Calculated properties

tetragonal Bi2 Sb1 Zr4 (I4̄2d, no. 122) | r2SCAN meta-GGA | real dielectric function ε_1(633 nm): 2.4 | imaginary part of the relative permittivity at 633 nm: 14
tetragonal Be1 N2 Pb1 (I4̄2d, no. 122) | DFT (PBEsol) | bulk modulus: 144 GPa
F-43m NiMnSb(110) on Pnma GdScO3(001) | r²SCAN+rVV10 | shortest interatomic distance across the interface: 1.90 Å | interfacial dipole: 0.63 eV
rhombohedral Ga2 Ge1 S1 (R3̄m, no. 166) | PET-OMat-S (machine-learned potential) | C44: 25.48 GPa | Poisson's ratio from the Hill-averaged bulk and shear moduli: 0.332 | aggregate compressional wave velocity V_P: 3.968 km/s | transverse elastic wave velocity in the polycrystal: 1.990 km/s | Debye temperature from elastic wave velocities: 248.3 K
hexagonal C3 Ca3 N3 Rh1 (P6₃/m, no. 176), electrons as charge carriers | HSE06+SOC | Seebeck coefficient at 600 K and a carrier concentration of 1e+18 cm⁻³: -558 uV/K | Seebeck coefficient at 600 K and a carrier concentration of 1e+19 cm⁻³: -361 uV/K | Seebeck coefficient at 600 K and a carrier concentration of 1e+20 cm⁻³: -176 uV/K | Seebeck coefficient at 600 K and a carrier concentration of 1e+21 cm⁻³: -51 uV/K
Mg2NiO3 (Immm) | r²SCAN+U | effective electron mass in the a direction: 3.7 m0 | electron effective mass m_e* along the b direction: 7.7 m0 | effective electron mass in the c direction: 10 m0
rhombohedral O9 Ra3 Y4 (R32, no. 155) | r²SCAN+rVV10 | volume per atom: 17.3 Å^3/atom
tetragonal Be2 Cd1 Hg1 Te4 (I4̄, no. 82) | MACE-MPA-0+D3(BJ) (machine-learned potential) | lowest ω_opt(Γ) (< 0 if imaginary): 38.53 1/cm
monoclinic Li4 O5 Se1 (C2/c, no. 15), oxygen self-interstitial | HSE06 hybrid DFT | (+/2+) defect level above the top of the valence band: 0.45 eV | (+/2+) defect level below the bottom of the conduction band: 4.36 eV | (0/+) defect level above the top of the valence band: 1.43 eV | (0/+) defect level below the bottom of the conduction band: 3.37 eV | (2−/0) defect level above the top of the valence band: 3.04 eV | (2−/0) defect level below the bottom of the conduction band: 1.77 eV
rhombohedral Au1 B1 Rh3 (R3̄m, no. 166) | r2SCAN meta-GGA | V_zz at the Rh nucleus: -1.48 ×10²¹ V/m² | V_zz at the B nucleus: -0.47 ×10²¹ V/m² | electric field gradient asymmetry η at the boron nucleus: 0.00 | magnitude of C_Q(B): 0.463 MHz | position of the highest-frequency peak in the boron NQR spectrum: 0.231 MHz
monoclinic As2 Pt1 Se3 Y6 (C2/m, no. 12) | r2SCAN meta-GGA | bare Drude plasma energy: 2.51 eV | minimum unscreened plasma energy over polarizations: 1.86 eV | ħω of the lowest plasmon: 15.94 eV | opaque-surface solar absorptance α_sol: 60 % | light transmittance τ_v of a 10 nm layer: 63 % | spectral extent of optical hyperbolicity: 0.00 eV
monoclinic Hf2 Se10 Ti1 Zr2 (Cm, no. 8), isolated sheet, 1-layer | r2SCAN meta-GGA | E_vac − E_VBM: 5.76 eV
tetragonal Ba2 Se2 Te1 (I4/mmm, no. 139) | r²SCAN+rVV10 | computed volume deformation potential of the minimum direct band gap: 1.23 eV | bulk modulus under hydrostatic loading: 33.8 GPa
ScGa2MoO6 (C2/c) | r²SCAN+U | single-crystal elastic constant C11: 225 GPa | single-crystal elastic constant C12: 135 GPa | single-crystal elastic constant C13: 120 GPa | single-crystal elastic constant C22: 249 GPa | single-crystal elastic constant C23: 131 GPa | single-crystal elastic constant C33: 296 GPa
rhombohedral Ge1 Se6 Y2 Zr1 (R3, no. 146), without spin polarization | r²SCAN+rVV10 | formation energy per atom: -1.52 eV per atom
monoclinic I2 S3 Tl8 (C2/m, no. 12) | r²SCAN+rVV10 | average Bader charge of Tl: 0.50 e | average Bader charge of S: -0.99 e | average Bader charge of I: -0.53 e